DFT results

Calculations on Zr2Zn16Ga [No. 160] with DFT (r2SCAN) yield a perceptual lightness L* of 79, an a* of 2, a b* coordinate in CIELAB colour space of -2 and a C* of 2.
Calculations on Tl2HgTcCl8 [No. 2] with r2SCAN+rVV10 yield an electron effective mass along an axis tilted 6 degrees from [1−10] of 9.5 m0 and a me* (17° from c*) of 24 m0.
With DFT (r2SCAN), we obtain for WMo2Ru5 [No. 42] an unscreened Drude plasma frequency ħω_p of 4.87 eV, a lowest bare plasma energy over all polarisations of 4.48 eV, a lowest volume plasmon energy Ep of 10.96 eV, a percentage of solar radiation absorbed by an opaque slab of 32 %, a visible light transmittance of a 10 nm film of 9 % and a spectral width of the indefinite-permittivity range of 0.00 eV.
With DFT (r2SCAN), we obtain for CaPt2In7 [No. 139] an electron occupation of the 5d subshell per platinum atom of 9.1, a centre of gravity of the occupied Pt 5d states with respect to the Fermi energy of -3.39 eV, an electron occupation of the 5s subshell per indium atom of 1.2, a centre of gravity of the occupied In 5s states with respect to the Fermi energy of -5.31 eV, an electron occupation of the 5p subshell per indium atom of 2.0 and a centre of gravity of the occupied In 5p states with respect to the Fermi energy of -3.11 eV.
Calculations on α-Cs3Sb2Cl9 [P-3m1] with r2SCAN+rVV10 yield an rms atomic displacement of cesium per Cartesian direction at 298 K of 0.192 Å, an rms atomic displacement of antimony per Cartesian direction at 298 K of 0.136 Å and an rms atomic displacement of chlorine per Cartesian direction at 298 K of 0.198 Å.
With rVV10, we obtain for a freestanding sheet of SnWMoS6 [No. 8] (2 layers) (remark: doubtful) a hole eff. mass (directional harmonic avg.) of 0.886 m0.
With r2SCAN+rVV10, we obtain for monolayer ZrS2 on Hf(0001) (remark: the sheet didn't stay whole) an unrelaxed work of adhesion of 2.88 J/m², a vertical distance between the monolayer and the surface of 1.99 Å, a WF of the contact of 4.56 eV and a ΔE_vac on adding the sheet of 0.650 eV.
Calculations on Sr2Pd6SiB [R-3m] with DFT (r2SCAN) yield a reflectivity at 450 nm of 47 %, a reflectivity at 550 nm of 54 %, a reflectivity at 633 nm of 48 % and a reflectivity at 650 nm of 46 %.
Calculations on La2Sc3Rh2 [No. 12] with DFT (r2SCAN) yield an electron occupation of the 4d subshell per rhodium atom of 8.4 and a centre of gravity of the occupied Rh 4d states with respect to the Fermi energy of -2.82 eV.
With DFT (r2SCAN), we obtain for Rh6Sn4B [No. 194] an elastic stiffness C11 of 287 GPa, an elastic stiffness C12 of 117 GPa, an elastic stiffness C13 of 95.0 GPa, an elastic stiffness C33 of 279 GPa and an elastic stiffness C44 of 61.5 GPa.
With hybrid DFT (HSE06), we obtain for NaTiVTe4 [No. 1] a calculated bandgap of 0.00 eV.
Calculations on HfMn2Si2 [No. 139] with DFT (r2SCAN) yield a formation enthalpy of -0.56 eV per atom.
With PET-OMat-S (machine-learned potential), we obtain for Pd3AuIn [No. 63] a Hill shear modulus of 30.66 GPa, a Young's modulus (Voigt–Reuss–Hill average) of 85.14 GPa, a Poisson's ratio (Voigt–Reuss–Hill average) of 0.388, a polycrystalline longitudinal sound velocity of 3.719 km/s, a polycrystalline transverse sound velocity of 1.589 km/s and a ΘD (elastic) of 206.9 K.
With r2SCAN+rVV10, we obtain for Fr2TmAgCl6 [No. 225] a maximum chlorine nuclear quadrupole resonance (NQR) frequency of 6.11 MHz.
Calculations on a SrLaBi2S6(011) slab [No. 14] (outermost layer S, subsurface S and Bi) with r2SCAN+rVV10 yield a surface formation energy of 0.65 J/m².
With DFT (r2SCAN), we obtain for HfTeF2 [No. 160] a min. optical phonon freq. at Γ (imag. as negative) of 125.0 cm-1.